DFT results

Q: What does r²SCAN give for YMg8Ni4 (space group #139)?
A: The Y 4d projected DOS at the Fermi level (states/eV per Y atom) is 1.42 and the Ni 3d projected DOS at the Fermi level (states/eV per Ni atom) is 0.44.

Task: estimate the r²SCAN result for ScZrAl2 (space group #123).
Answer: Sc 3d projected DOS at the Fermi level (states/eV per Sc atom) 1.16, Zr 4d projected DOS at the Fermi level (states/eV per Zr atom) 0.99 and Al 3p projected DOS at the Fermi level (states/eV per Al atom) 0.28

Q: What does r²SCAN give for Hf2Pd4ZnAl (space group #164)?
A: The Hf 5d projected DOS at the Fermi level (states/eV per Hf atom) is 0.97, the Pd 4d projected DOS at the Fermi level (states/eV per Pd atom) is 0.15, the Zn 3d projected DOS at the Fermi level (states/eV per Zn atom) is 0.011 and the Al 3p projected DOS at the Fermi level (states/eV per Al atom) is 0.75.

Task: estimate the r²SCAN result for Ti3ZnN (space group #221).
Answer: Ti 3d projected DOS at the Fermi level (states/eV per Ti atom) 0.97, Zn 3d projected DOS at the Fermi level (states/eV per Zn atom) 0.016 and N 2p projected DOS at the Fermi level (states/eV per N atom) 0.026

Task: estimate the r²SCAN result for Pt2As (space group C2/m).
Answer: Pt 5d projected DOS at the Fermi level (states/eV per Pt atom) 0.38, As 4s projected DOS at the Fermi level (states/eV per As atom) 0.093 and As 4p projected DOS at the Fermi level (states/eV per As atom) 0.32

Q: What does r²SCAN give for LiFeVSe3 (space group #11)?
A: The Fe 3d projected DOS at the Fermi level (states/eV per Fe atom) is 0.18, the V 3d projected DOS at the Fermi level (states/eV per V atom) is 0.27 and the Se 4p projected DOS at the Fermi level (states/eV per Se atom) is 0.085.

Q: What does r²SCAN give for Sr5Rh3 (space group #193)?
A: The Sr 4d projected DOS at the Fermi level (states/eV per Sr atom) is 0.36 and the Rh 4d projected DOS at the Fermi level (states/eV per Rh atom) is 0.34.

Q: What does r²SCAN give for La7Bi (space group #225)?
A: The La 5d projected DOS at the Fermi level (states/eV per La atom) is 0.91, the La 4f projected DOS at the Fermi level (states/eV per La atom) is 0.096, the Bi 6s projected DOS at the Fermi level (states/eV per Bi atom) is 0.005 and the Bi 6p projected DOS at the Fermi level (states/eV per Bi atom) is 0.18.

Q: What does r²SCAN give for CaYRh2As2 (space group P-3m1)?
A: The Ca 3d projected DOS at the Fermi level (states/eV per Ca atom) is 0.37, the Y 4d projected DOS at the Fermi level (states/eV per Y atom) is 0.54, the Rh 4d projected DOS at the Fermi level (states/eV per Rh atom) is 1.16, the As 4s projected DOS at the Fermi level (states/eV per As atom) is 0.022 and the As 4p projected DOS at the Fermi level (states/eV per As atom) is 0.82.

Task: estimate the r²SCAN result for Ba8IrIn2 (space group C2/m).
Answer: Ba 5d projected DOS at the Fermi level (states/eV per Ba atom) 0.65, Ir 5d projected DOS at the Fermi level (states/eV per Ir atom) 0.20, In 5s projected DOS at the Fermi level (states/eV per In atom) 0.011 and In 5p projected DOS at the Fermi level (states/eV per In atom) 0.69

Q: What does r²SCAN give for Ca2GeN (space group #63)?
A: The Ca 3d projected DOS at the Fermi level (states/eV per Ca atom) is 0.065, the Ge 4s projected DOS at the Fermi level (states/eV per Ge atom) is 0.046, the Ge 4p projected DOS at the Fermi level (states/eV per Ge atom) is 0.49 and the N 2p projected DOS at the Fermi level (states/eV per N atom) is 0.17.

Task: estimate the r²SCAN result for TaW5 (space group #65).
Answer: Ta 5d projected DOS at the Fermi level (states/eV per Ta atom) 0.34 and W 5d projected DOS at the Fermi level (states/eV per W atom) 0.26

Task: estimate the r²SCAN result for YIr2Al9 (space group #141).
Answer: Y 4d projected DOS at the Fermi level (states/eV per Y atom) 0.66, Ir 5d projected DOS at the Fermi level (states/eV per Ir atom) 0.27 and Al 3p projected DOS at the Fermi level (states/eV per Al atom) 0.21

Task: estimate the r²SCAN result for Mn5Ge (space group Cmmm).
Answer: Mn 3d projected DOS at the Fermi level (states/eV per Mn atom) 0.60, Ge 4s projected DOS at the Fermi level (states/eV per Ge atom) 0.028 and Ge 4p projected DOS at the Fermi level (states/eV per Ge atom) 0.28

Task: estimate the r²SCAN+rVV10 result for LiAg2Cl6 (space group P21/c).
Answer: Ag 4d projected DOS at the Fermi level (states/eV per Ag atom) 0.61 and Cl 3p projected DOS at the Fermi level (states/eV per Cl atom) 0.51

Task: estimate the r²SCAN+rVV10 result for Ac2Rh2I (space group #187).
Answer: Ac 6d projected DOS at the Fermi level (states/eV per Ac atom) 0.98, Ac 5f projected DOS at the Fermi level (states/eV per Ac atom) 0.056, Rh 4d projected DOS at the Fermi level (states/eV per Rh atom) 0.24 and I 5p projected DOS at the Fermi level (states/eV per I atom) 0.030

Q: What does r²SCAN give for Ca2MgRh4Sb3 (space group P-4m2)?
A: The Ca 3d projected DOS at the Fermi level (states/eV per Ca atom) is 0.39, the Rh 4d projected DOS at the Fermi level (states/eV per Rh atom) is 0.60, the Sb 5s projected DOS at the Fermi level (states/eV per Sb atom) is 0.029 and the Sb 5p projected DOS at the Fermi level (states/eV per Sb atom) is 0.57.

Task: estimate the r²SCAN+rVV10 result for Ca2Sb3 (space group #52).
Answer: Ca 3d projected DOS at the Fermi level (states/eV per Ca atom) 0.092, Sb 5s projected DOS at the Fermi level (states/eV per Sb atom) 0.030 and Sb 5p projected DOS at the Fermi level (states/eV per Sb atom) 0.22

Task: estimate the r²SCAN result for CoNi3P2 (space group Ibam).
Answer: Co 3d projected DOS at the Fermi level (states/eV per Co atom) 0.64, Ni 3d projected DOS at the Fermi level (states/eV per Ni atom) 0.50 and P 3p projected DOS at the Fermi level (states/eV per P atom) 0.32

Task: estimate the r²SCAN result for Sr3Pd7In2 (space group #166).
Answer: Sr 4d projected DOS at the Fermi level (states/eV per Sr atom) 0.31, Pd 4d projected DOS at the Fermi level (states/eV per Pd atom) 0.22, In 5s projected DOS at the Fermi level (states/eV per In atom) 0.072 and In 5p projected DOS at the Fermi level (states/eV per In atom) 0.53

Task: estimate the r²SCAN result for CoSbS2 (space group #166).
Answer: Co 3d projected DOS at the Fermi level (states/eV per Co atom) 0.092, Sb 5s projected DOS at the Fermi level (states/eV per Sb atom) 0.050, Sb 5p projected DOS at the Fermi level (states/eV per Sb atom) 0.37 and S 3p projected DOS at the Fermi level (states/eV per S atom) 0.042

Task: estimate the r²SCAN result for Fe2Pd4Au3 (space group C2/m).
Answer: Fe 3d projected DOS at the Fermi level (states/eV per Fe atom) 1.21, Pd 4d projected DOS at the Fermi level (states/eV per Pd atom) 0.42 and Au 5d projected DOS at the Fermi level (states/eV per Au atom) 0.12

Q: What does r²SCAN give for Mg4AgAu2 (space group R-3m)?
A: The Ag 4d projected DOS at the Fermi level (states/eV per Ag atom) is 0.029 and the Au 5d projected DOS at the Fermi level (states/eV per Au atom) is 0.032.

Q: What does r²SCAN give for Ti8Al4CN3 (space group #164)?
A: The Ti 3d projected DOS at the Fermi level (states/eV per Ti atom) is 0.76, the Al 3p projected DOS at the Fermi level (states/eV per Al atom) is 0.14, the C 2p projected DOS at the Fermi level (states/eV per C atom) is 0.027 and the N 2p projected DOS at the Fermi level (states/eV per N atom) is 0.037.

Task: estimate the r²SCAN result for LaPt3Ge2 (space group #194).
Answer: La 5d projected DOS at the Fermi level (states/eV per La atom) 0.69, La 4f projected DOS at the Fermi level (states/eV per La atom) 0.075, Pt 5d projected DOS at the Fermi level (states/eV per Pt atom) 0.31, Ge 4s projected DOS at the Fermi level (states/eV per Ge atom) 0.039 and Ge 4p projected DOS at the Fermi level (states/eV per Ge atom) 0.34

Task: estimate the r²SCAN result for ScZr2Zn (space group #71).
Answer: Sc 3d projected DOS at the Fermi level (states/eV per Sc atom) 0.97, Zr 4d projected DOS at the Fermi level (states/eV per Zr atom) 0.89 and Zn 3d projected DOS at the Fermi level (states/eV per Zn atom) 0.014

Q: What does r²SCAN+rVV10 give for Eu2AsI (space group #166)?
A: The Eu 5d projected DOS at the Fermi level (states/eV per Eu atom) is 0.042, the Eu 4f projected DOS at the Fermi level (states/eV per Eu atom) is 0.60, the As 4s projected DOS at the Fermi level (states/eV per As atom) is 0.00, the As 4p projected DOS at the Fermi level (states/eV per As atom) is 0.036 and the I 5p projected DOS at the Fermi level (states/eV per I atom) is 0.013.

Q: What does r²SCAN give for perovskite-type HoRh3B?
A: The Ho 5d projected DOS at the Fermi level (states/eV per Ho atom) is 0.057, the Rh 4d projected DOS at the Fermi level (states/eV per Rh atom) is 0.96 and the B 2p projected DOS at the Fermi level (states/eV per B atom) is 0.022.

Q: What does r²SCAN give for Y4PdPSe2 (space group #10)?
A: The Y 4d projected DOS at the Fermi level (states/eV per Y atom) is 0.82, the Pd 4d projected DOS at the Fermi level (states/eV per Pd atom) is 0.12, the P 3p projected DOS at the Fermi level (states/eV per P atom) is 0.079 and the Se 4p projected DOS at the Fermi level (states/eV per Se atom) is 0.053.

Task: estimate the r²SCAN result for MnRhP (space group #62).
Answer: Mn 3d projected DOS at the Fermi level (states/eV per Mn atom) 0.42, Rh 4d projected DOS at the Fermi level (states/eV per Rh atom) 0.37 and P 3p projected DOS at the Fermi level (states/eV per P atom) 0.19

Task: estimate the r²SCAN result for SrMgPt2Zn2 (space group P-3m1).
Answer: Sr 4d projected DOS at the Fermi level (states/eV per Sr atom) 0.45, Pt 5d projected DOS at the Fermi level (states/eV per Pt atom) 0.14 and Zn 3d projected DOS at the Fermi level (states/eV per Zn atom) 0.007

Task: estimate the r²SCAN result for ZrCo3Al2 (space group P4/mmm).
Answer: Zr 4d projected DOS at the Fermi level (states/eV per Zr atom) 0.60, Co 3d projected DOS at the Fermi level (states/eV per Co atom) 0.36 and Al 3p projected DOS at the Fermi level (states/eV per Al atom) 0.13